DFT results

Task: estimate the r2SCAN+D3(BJ)-ATM result for Sn3GeO8 in P-4m2.
Answer: unit cell volume 153.0 Å³ and number of atoms in the cell 12

Q: What does PBEsol give for the thallium chromium fluoride Tl2CrF6 in P-3m1?
A: The volume of the conventional unit cell is 139.3 Å³ and the number of atoms in the cell is 9.

Task: estimate the r2SCAN result for intermetallic SrPtIn in Pnma.
Answer: cell volume (Z = 4) 293.9 Å³

Task: estimate the PET-MAD-S 1.6 (machine-learned potential) result for AgTeF6 in Fm-3m.
Answer: cell volume V (Z = 4) 644.3 Å³

Task: estimate the TPSS result for Ga3AlAsBi3 in Pmm2.
Answer: cell volume (8 atoms) 241.5 Å³

Task: estimate the rVV10 result for the hafnium tantalum selenide HfTaSe4 in P-3m1.
Answer: volume of the unit cell (12 atoms) 290.9 Å³

Q: What does PBEsol give for Sc6AsP2Sb3 in C2/m?
A: The cell volume is 512.2 Å³ and the number of formula units Z is 2.

Q: What does PBE give for RuCo in Pm-3m?
A: The unit cell volume (2 atoms) is 25.04 Å³ and the volume per atom is 12.52 Å³.